DFT results

Mg$_{4}$Zn$_{3}$O$_{7}$ [C2/m, No. 12] / r²SCAN+rVV10 / cell volume: 263.4 Å³ / number of atoms in the cell: 28
Mg$_{3}$Si$_{4}$(BF$_{4}$)$_{6}$F$_{16}$ [C2, No. 5] / r2SCAN / cell volume (106 atoms): 1464 Å³
NaNCO [R3m] / PET-OMAD-S (machine-learned potential) / volume of the conventional unit cell (hexagonal axes, 12 atoms): 171.6 Å³ / volume per atom: 14.30 Å³
K2CuNbSe4 [Fddd] / r²SCAN+rVV10 / cell volume V (Z = 8): 1816 Å³ / volume per atom: 28.38 Å³
TiPtS$_{4}$ [P2/m, No. 10] / MACE-MPA-0+D3(BJ) (machine-learned potential) / unit cell volume (Z = 1): 112.9 Å³
Zr4TaB2 [Pmmn] / r2SCAN / cell volume V: 239.3 Å³ / number of formula units Z: 2
P4Se3 [Pnma] / HSE06+D3(BJ) / unit cell volume (Z = 4): 677.7 Å³ / volume per atom: 24.20 Å³
Ag7In [Fm-3m] / PET-MAD-S 1.6 (machine-learned potential) / cell volume V (32 atoms): 574.8 Å³
Ga2TiIr3O12 [Cmmm] / r2SCAN / cell volume V: 377.3 Å³ / number of atoms in the cell: 36 / volume per atom: 10.48 Å³
MgCdPb$_{2}$P$_{4}$ [I$\bar{4}$, No. 82] / BEEF-vdW / unit-cell volume (16 atoms): 445.9 Å³ / volume per atom: 27.87 Å³
TaRu4Au [F-43m] / PBEsol / conventional cell volume (Z = 4): 361.5 Å³
ScFe [Pm$\bar{3}$m, No. 221] / LDA (remark: doubtful) / conventional cell volume (2 atoms): 28.07 Å³
In$_{4}$GaP$_{4}$Sb [Imm2, No. 44] / SevenNet-0 (machine-learned potential) / unit cell volume: 540.7 Å³ / number of formula units Z: 2 / volume per atom: 27.03 Å³
Ta4HfNbC2N4 [P3m1] / MACE-MPA-0 (machine-learned potential) / unit cell volume (Z = 1): 134.6 Å³
RbBiTe$_{2}$ [R$\bar{3}$m, No. 166] / r²SCAN+rVV10 / unit-cell volume (hexagonal axes, 12 atoms): 459.0 Å³
Zr2Ir2SiGe [Pmn21] / SevenNet-0 (machine-learned potential) / unit-cell volume: 201.2 Å³ / number of formula units Z: 2
monoclinic indium tantalate / MACE-MPA-0 (machine-learned potential) / unit cell volume (12 atoms): 150.5 Å³ / volume per atom: 12.54 Å³
InBNP [P3m1] / MACE-MPA-0 (machine-learned potential) / unit cell volume (4 atoms): 56.85 Å³
LaMn$_{2}$AlGaC [P4mm, No. 99] / MACE-MPA-0 (machine-learned potential) / cell volume V: 92.00 Å³ / number of formula units Z: 1
BiHgOS [C2, No. 5] / r2SCAN / cell volume: 345.8 Å³ / number of atoms in the cell: 16 / volume per atom: 21.61 Å³
Bi$_{2}$O$_{3}$ (bismuth(III) oxide) [R$\bar{3}$c, No. 167] / PET-OMAD-S (machine-learned potential) / conventional cell volume (hexagonal axes, 30 atoms): 475.3 Å³
As$_{2}$O$_{3}$ (arsenic(III) oxide) [R3m, No. 160] / r²SCAN+D4 / cell volume (hexagonal axes): 270.2 Å³ / number of atoms in the cell: 15
Eu$_{3}$Pd$_{4}$As$_{4}$ [Pmmm, No. 47] / r2SCAN / volume of the conventional unit cell: 228.7 Å³ / number of formula units Z: 1 / volume per atom: 20.79 Å³
ZnAl$_{2}$Se$_{2}$S$_{2}$ [C2, No. 5] / HSE06 / cell volume V (Z = 2): 321.7 Å³
Mg$_{10}$TlIn [C2, No. 5] / PET-MAD-S 1.6 (machine-learned potential) / cell volume: 544.5 Å³ / number of atoms in the cell: 24
Sr$_{2}$Zn$_{2}$O$_{2}$SeS [P3m1, No. 156] / r2SCAN / unit cell volume (Z = 1): 159.3 Å³ / volume per atom: 19.91 Å³
ScHfZnGa$_{3}$Al$_{10}$ [P4mm, No. 99] / PBEsol / unit cell volume: 263.4 Å³ / number of atoms in the cell: 16
tetragonal SZO / PBEsol / volume of the conventional unit cell (20 atoms): 273.3 Å³
Bi$_{6}$Se$_{2}$Te$_{7}$ [C2/m, No. 12] / rev-vdW-DF2 / unit-cell volume (30 atoms): 1010 Å³
Hf$_{3}$CN$_{2}$ [Immm, No. 71] / PBEsol / volume of the conventional unit cell (12 atoms): 140.3 Å³ / volume per atom: 11.69 Å³
ZrSc2Ru3P3 [Amm2] / PBE / volume of the unit cell (Z = 2): 272.9 Å³
fluorite neptunium dioxide / PET-OMat-S (machine-learned potential) / unit cell volume (Z = 4): 157.6 Å³ / volume per atom: 13.13 Å³